Calculated properties

Crystal, Space group, Theory, Result
MnFr₂H₅, No. 107, DFT-r2SCAN, volume of the conventional unit cell (Z = 2) 385.8 Å³
Sr3ZnCoO6, R-3c, r2SCAN+U, volume of the conventional unit cell (hexagonal axes) 850.1 Å³; number of formula units Z 6; volume per atom 12.88 Å³